Simulation summary

Tl3NpV2S6 (C2/m, no. 12) by r²SCAN → absolute local spin moment on Np including SOC 2.98 Bohr magnetons, total spin magnetic moment with spin-orbit coupling 7.86 μB per formula unit